First-principles data

Formula	Space group	Method	Result
SrAl2O(BO3)2	R32	r2SCAN	dimensionless Fröhlich coupling strength for electrons 2.80; polaron binding energy for electrons 178 meV; electron polaron mass 0.96 m0; effective LO phonon energy ħω_LO 61 meV
LiPF6·3H2O	P6_3mc	r²SCAN+rVV10	mass per unit volume 2.27 g/cc; E_hull (compound itself excluded from the hull) 10 meV per atom; atomization energy per atom 3.93 eV/atom
Sc8CTe3Se3	R-3m	r2SCAN	D(E_F) 0.53 per eV per atom
C20H24N2O6	P-1	r²SCAN+rVV10	average net Bader charge per C atom 0.36 e; average net Bader charge per H atom 0.12 e; average net Bader charge per O atom -1.24 e; average net Bader charge per N atom -1.32 e